The complex formed by the C self-interstitial and a substitutional Be impurity in carbon [Fd-3m, cubic] was studied in HSE06 (remark: Be_C–C_i(0) has rearranged away from the named sites), where its binding energy (positive if they attract) (Be_C(-1) + C_i(+1) → Be_C–C_i(0)) equals 6.22 eV.
Within r²SCAN, Cs2Co3S4 [Ibam, orthorhombic] (temp. 300 K) is found to have a cubic forces at classical thermal displacements percent of harmonic of 23, a four phonon percent of heat carrying phonons scattering of 12 and a tunnelling percent of conductivity of 8.
Within PBEsol, LiClF2 [C2/m, monoclinic] is found to have a mean electron mass of 1.33 m_e.
ordered Zr0.5Hf0.5Ru [P4/mmm, tetragonal] was studied in PBEsol, where its bulk modulus equals 206 GPa.
Within PBEsol, AlPSSe3 [P1] is found to have a bulk modulus of 22 GPa.
ZnTi2O2(PO4)2 [Fdd2, orthorhombic] was studied in r²SCAN, where its electron mass (along c) equals 7.1 m_e and its electron mass (along a) equals 7.4 m_e.
The Rb vacancy in RbDyS2 [R-3m, rhombohedral] was studied in r2SCAN+rVV10 with HSE06 band edges, where its unpaired electrons (charge +1) equals 0.00, its unpaired electrons (charge 0) equals 1 and its unpaired electrons (charge -1) equals 0.00.
SrAg2Se2 [P-3m1, trigonal] was studied in HSE06, where its elastic constant C13 equals 33.05 GPa, its elastic constant C33 equals 79.89 GPa, its elastic constant C44 equals 17.58 GPa, its Poisson's ratio (Hill average) equals 0.314, its longitudinal speed of sound in a polycrystal equals 3.566 km/s and its transverse speed of sound in a polycrystal equals 1.856 km/s.
La3Ir2Ga3 [C2/m, monoclinic] was studied in r²SCAN, where its electrons per atom (filled shells, La 5d) equals 2.1, its band centre from the Fermi level (filled shells, La 5d) equals -2.52 eV, its electrons per atom (filled shells, La 4f) equals 0.2, its band centre from the Fermi level (filled shells, La 4f) equals -1.80 eV, its electrons per atom (filled shells, Ir 5d) equals 8.0 and its band centre from the Fermi level (filled shells, Ir 5d) equals -2.90 eV.
TlCu4S3(101) surface [P4/mmm, tetragonal] (a half layer of Tl termination above Cu) was studied in r²SCAN, where its surface energy equals 0.3 J/m2.
Within r²SCAN, LiBiSc2Mo6O24 [P21] is found to have an energy of formation of -2.2 eV/atom.
Electrons in B20 RuGe [P2_13, cubic] was studied in r2SCAN with spin–orbit coupling (remark: The undoped crystal's own electrons and holes change the coefficient by 10 μV/K or more up to 10²⁰ per cm³ at 300 K, up to 10²¹ at 600 K and up to 10²¹ at 900 K, and the second set's often at heavier doping and lower temperature too. Those values hang on the gap, and on giving electrons and holes the same relaxation time. HSE06 gives these bands a gap of 0.52 eV), where its Seebeck coefficient at 600 K (doping 1e+18 per cm³) equals -33 μV/K, its Seebeck coefficient at 600 K (doping 1e+19 per cm³) equals -36 μV/K, its Seebeck coefficient at 600 K (doping 1e+20 per cm³) equals -60 μV/K and its Seebeck coefficient at 600 K (doping 1e+21 per cm³) equals -172 μV/K.
Within r2SCAN+rVV10, K3CePr2Se6 [C2/m, monoclinic] is found to have a site moments without the 4f moments of Pr (Ce) of 1.01 μB.
Within r²SCAN, Fe5Ga [Cmmm, orthorhombic] is found to have a gain of a spin spiral over the lowest collinear order of 0.0 meV per magnetic atom, a share of a twist's cost that competing couplings take away of 45 %, an angle from collinear of the spiral's nearest spins that turn of 0.00 ° and a twist of the spin spiral of 0 ° per nm.
Within r²SCAN, MgZr(SO4)3 [R3c, rhombohedral] (remark: signs depend on the cell's orientation) is found to have a second-harmonic coefficient (d33) of -1.32 pm/V, a second-harmonic coefficient (d22) of 0.90 pm/V and a second-harmonic coefficient (d31) of 0.76 pm/V.
Sc6Fe2Co [Immm, orthorhombic] was studied in r²SCAN, where its electrons per atom (filled shells, Sc 3d) equals 1.9, its band centre from the Fermi level (filled shells, Sc 3d) equals -1.37 eV, its electrons per atom (filled shells, Fe 3d) equals 6.8, its band centre from the Fermi level (filled shells, Fe 3d) equals -2.38 eV, its electrons per atom (filled shells, Co 3d) equals 7.9 and its band centre from the Fermi level (filled shells, Co 3d) equals -1.83 eV.
LuSF [R-3m] was studied in r²SCAN, where its mean Bader basin volume (Lu) equals 12.9 Å³, its mean Bader basin volume (S) equals 29.4 Å³ and its mean Bader basin volume (F) equals 12.5 Å³.
Within r²SCAN, the (0001) surface of D024 ZrPt3 [P63/mmc] (ending in ZrPt3 over ZrPt3) is found to have a work function of 5.0 eV.
MoPd2(001) surface [Immm, orthorhombic] was studied in r2SCAN+rVV10, where its surface energy equals 2.6 J/m2.
Y2GaAlGe [Pmmn] was studied in r²SCAN, where its mean Bader basin volume (Y) equals 17.0 Å³, its mean Bader basin volume (Ga) equals 31.8 Å³, its mean Bader basin volume (Al) equals 14.5 Å³ and its mean Bader basin volume (Ge) equals 35.7 Å³.
Ni2Cu [P-3m1, trigonal] was studied in r²SCAN, where its volume equals 11 Å³/atom.
Within r2SCAN+rVV10, In4GeS3 [Pmmn, orthorhombic] is found to have a unscreened plasma energy of free electrons of 3.65 eV, a least unscreened plasma energy over polarisations of 2.48 eV, a lowest plasmon of 14.47 eV, a sunlight absorbed by an opaque piece of 61 %, a daylight through a 10 nm film of 42 % and a width of hyperbolic range of 0.06 eV.
Within r2SCAN+rVV10, La6Bi2AsTe3 [C2/m, monoclinic] is found to have a states at the Fermi level of 0.42 per eV per atom.
Within r²SCAN, CoNbO4 [C2/m, monoclinic] is found to have a density of 5.10 g/cm³, an energy above competing phases of 38 meV/atom and a cohesive energy of 5.95 eV/atom.
Within r2SCAN+rVV10, Ta3Al2C (110) deposited on K2PdCl6 (110) (remark: this method failed a lab check: work of separation) is found to have a work of separation of 2.05 J/m².
yttrium scandate [R-3, rhombohedral] was studied in r2SCAN shifted to the HSE06 gap, where its refractive index at 589 nm (across c) equals 2.00 and its refractive index at 589 nm (along c) equals 1.94.
YSiO [R-3m, rhombohedral] was studied in r²SCAN, where its energy above hull equals 0.0 meV/atom, its cohesive energy equals 6.25 eV/atom and its density equals 4.28 g/cm³.
Within r²SCAN, RaCrS3 [P6_3/mmc, hexagonal] is found to have a mean Bader charge (Ra) of 1.59 e, a mean Bader charge (Cr) of 1.41 e and a mean Bader charge (S) of -1.00 e.
Within LDA, h-boron nitride (+4.5% [1-100]/[0001] shear strain) is found to have an energy relative to the unstrained cell of 0.336 meV/atom and a shear stress of 0.267 GPa.
AgNiSbS3 [P212121] was studied in HSE06, where its theoretical least direct gap equals 1.78 eV, its theoretical band gap with spin-orbit coupling equals 1.71 eV and its theoretical least direct gap with spin-orbit coupling equals 1.77 eV.
Within r2SCAN+rVV10, a film of Ta (110) on TiO2 (110) (brookite type) (remark: this method failed a lab check: a work of adhesion's change between two substrates) is found to have a work of separation of 2.61 J/m², a work of adhesion (at most twice the metal's surface energy) of 2.61 J/m² and a contact angle of 95 degrees.
Within r²SCAN, Au4InSnBi2 [Imma, orthorhombic] is found to have a states at the Fermi level per eV per atom of its element (Au 5d) of 0.090, a states at the Fermi level per eV per atom of its element (In 5s) of 0.11, a states at the Fermi level per eV per atom of its element (In 5p) of 0.42, a states at the Fermi level per eV per atom of its element (Sn 5s) of 0.071, a states at the Fermi level per eV per atom of its element (Sn 5p) of 0.55 and a states at the Fermi level per eV per atom of its element (Bi 6s) of 0.022.